First-principles data

r2SCAN+rVV10 predicts that Nb(110) on LiF(110) (rock salt structure) has an equilibrium interfacial distance d0 of 2.44 Å.
r2SCAN+rVV10 gives Os(0001) on WO3(001) (monoclinic tungsten trioxide structure) an equilibrium interfacial distance d0 of 1.99 Å.